Ni2ZnSi2 (space group P-3m1) was studied in DFT-r2SCAN, where its Im ε_inter at ħω = 0.5 eV equals 20, its Im ε_inter at ħω = 0.75 eV equals 15, its Im ε_inter at ħω = 1 eV equals 13, its Im ε_inter at ħω = 1.25 eV equals 10, its Im ε_inter at ħω = 1.5 eV equals 14 and its Im ε_inter at ħω = 2 eV equals 17. Within DFT-r2SCAN, Mg4Pd5Bi4 (space group R3m) is found to have an Im ε_inter at ħω = 3 eV of 16 and an Im ε_inter at ħω = 5 eV of 6.5. Within DFT-r2SCAN, Y2FeB6 (space group Pbam) is found to have an Im ε_inter at ħω = 3 eV of 15 and an Im ε_inter at ħω = 5 eV of 8.3. Ag2Zn2Ga3 (space group C2/m) was studied in DFT-r2SCAN, where its Im ε_inter at ħω = 0.5 eV equals 94, its Im ε_inter at ħω = 0.75 eV equals 77, its Im ε_inter at ħω = 1 eV equals 61, its Im ε_inter at ħω = 1.25 eV equals 51, its Im ε_inter at ħω = 1.5 eV equals 42 and its Im ε_inter at ħω = 2 eV equals 23. Cr2CAs (space group P63/mmc) was studied in DFT-r2SCAN, where its Im ε_inter at ħω = 0.5 eV equals 31, its Im ε_inter at ħω = 0.75 eV equals 37, its Im ε_inter at ħω = 1 eV equals 25, its Im ε_inter at ħω = 1.25 eV equals 24, its Im ε_inter at ħω = 1.5 eV equals 23 and its Im ε_inter at ħω = 2 eV equals 26. Within DFT-r2SCAN, Mg3RhIr2In3 (space group P-62m) is found to have an Im ε_inter at ħω = 0.5 eV of 24, an Im ε_inter at ħω = 0.75 eV of 25, an Im ε_inter at ħω = 1 eV of 34, an Im ε_inter at ħω = 1.25 eV of 27, an Im ε_inter at ħω = 1.5 eV of 16 and an Im ε_inter at ħω = 2 eV of 15. Cs2Sn2Sb2Te (space group C2/m) was studied in r²SCAN+rVV10, where its Im ε_inter at ħω = 0.5 eV equals 7.9, its Im ε_inter at ħω = 0.75 eV equals 6.2, its Im ε_inter at ħω = 1 eV equals 7.9, its Im ε_inter at ħω = 1.25 eV equals 8.0, its Im ε_inter at ħω = 1.5 eV equals 9.0 and its Im ε_inter at ħω = 2 eV equals 5.0. Within DFT-r2SCAN, TaVSn (space group I4mm) is found to have an Im ε_inter at ħω = 0.5 eV of 27, an Im ε_inter at ħω = 0.75 eV of 31, an Im ε_inter at ħω = 1 eV of 32, an Im ε_inter at ħω = 1.25 eV of 29, an Im ε_inter at ħω = 1.5 eV of 29 and an Im ε_inter at ħω = 2 eV of 24. Mg3Au2Zn9 (space group Immm) was studied in DFT-r2SCAN, where its Im ε_inter at ħω = 3 eV equals 11 and its Im ε_inter at ħω = 5 eV equals 2.6. Within DFT-r2SCAN, ScPtSi (space group P-62m) is found to have an Im ε_inter at ħω = 0.5 eV of 37, an Im ε_inter at ħω = 0.75 eV of 17, an Im ε_inter at ħω = 1 eV of 13, an Im ε_inter at ħω = 1.25 eV of 14, an Im ε_inter at ħω = 1.5 eV of 16 and an Im ε_inter at ħω = 2 eV of 14. Ni5GaP2 (space group Immm) was studied in DFT-r2SCAN, where its Im ε_inter at ħω = 0.5 eV equals 82, its Im ε_inter at ħω = 0.75 eV equals 53, its Im ε_inter at ħω = 1 eV equals 37, its Im ε_inter at ħω = 1.25 eV equals 31, its Im ε_inter at ħω = 1.5 eV equals 22 and its Im ε_inter at ħω = 2 eV equals 12. V2Rh6Ir (space group C2/m) was studied in DFT-r2SCAN, where its Im ε_inter at ħω = 3 eV equals 22 and its Im ε_inter at ħω = 5 eV equals 5.5.